Simulation summary

We ran DFT-PBEsol on orthorhombic PtNbGe (space group Pnma, No. 62) and found that its volume is 15.7 Å³ per atom.

We ran DFT-r2SCAN on tetragonal RhNiNbTa (space group P4mm, No. 99) and found that its field gradient Vzz (Ta) is 1.40 ×10²¹ V/m², its field gradient's asymmetry (Ta) is 0.00, its quadrupole coupling size (Ta) is 107 MHz, its highest NQR line (Ta) is 23.0 MHz, its field gradient Vzz (Nb) is 2.63 ×10²¹ V/m² and its field gradient's asymmetry (Nb) is 0.00.

We ran r²SCAN+rVV10 on P63/mmc V2AlC(0001) on R3m InGaZnO4(11-20) and found that its shortest distance across is 1.91 Å and its interface dipole is 0.96 eV.

We ran DFT-r2SCAN on orthorhombic Zn6AgRh (space group Pmm2, No. 25) and found that its plasma frequency is 6.28 eV, its rms Fermi velocity is 8.69 ×10⁵ m/s, its resistivity times mean free path is 11.4 ×10⁻¹⁶ Ω m², its lowest plasma frequency is 4.99 eV, its highest plasma frequency is 7.81 eV and its resistivity times mean free path along best axis is 7.87 ×10⁻¹⁶ Ω m².

When monoclinic Sn4SbAsSe2 (space group P2/m, No. 10) is calculated with r²SCAN+rVV10, the wavelength (dip in reflectance) is 500 nm and the reflectance (dip in reflectance) is 66 %.

We ran HSE06+D3 on Sn12TeS23 (space group R3) and found that its calculated band gap is 1.93 eV.

When γ-sodium molybdate is calculated with DFT-r2SCAN, the elastic constant (C11) is 66.6 GPa, the elastic constant (C12) is 18.0 GPa, the elastic constant (C13) is 29.3 GPa, the elastic constant (C22) is 61.6 GPa, the elastic constant (C23) is 8.4 GPa and the elastic constant (C33) is 118 GPa.

When a P dopant on a Se site (P_Se) (site 4 of 4) in monoclinic MoNbS2Se2 (space group Pm, No. 6) (1-in-8 replacement) is calculated with MACE-MPA-0 (machine-learned potential) (remark: doubtful: it includes the strain energy of another functional's geometry), the substitution energy is 1.46 eV.

We ran r²SCAN+rVV10 on Al2Se2S (space group Cm) and found that its calculated smallest direct gap is 2.796 eV.

We ran r²SCANh on monoclinic barium azide (space group P2_1/m, No. 11) and found that its calculated band gap is 5.01 eV.

We ran DFT-PBEsol on orthorhombic AlFe2Zr2 (space group Immm, No. 71) (+1.5% [100] uniaxial strain) (remark: without LO-TO splitting) and found that its top optical phonon is 341 cm⁻¹.

We ran DFT-r2SCAN on tetragonal SnRb (space group I4_1/acd, No. 142) and found that its energy above hull is 0.0 meV/atom, its cohesive energy is 2.38 eV/atom, its density is 4.00 g/cm³ and its formation energy with spin-orbit coupling is -0.374 eV/atom.

We ran LDA (VWN) on Heusler InPt2Sc and found that its density of states within about 0.2 eV of the Fermi level is 0.461 states/eV per atom and its mean Fermi velocity is 7.361 10⁵ m/s.

When FeAl2O4 (space group I41/amd) (at 600 K) is calculated with r²SCAN+U, the lattice thermal conductivity is 6.8 W/(m K), the isotopically pure lattice thermal conductivity is 6.8 W/(m K), the lattice thermal conductivity in 100 nm grains is 5.3 W/(m K), the lattice thermal diffusivity is 1.8 mm²/s, the isochoric heat capacity is 3.86 MJ/(m³ K) and the heat capacity weighted anharmonic linewidth percent of frequency is 3.2.

When orthorhombic Sn3La2SiSb2 (space group Fmmm, No. 69) is calculated with DFT-r2SCAN, the mean distance from Si to its 12 nearest neighbours is 3.361 Å.

When the hexagonal BaLi4(10-11) surface (space group P6_3/mmc, No. 194) (2 Li termination above Ba) is calculated with DFT-r2SCAN, the work function is 2.51 eV.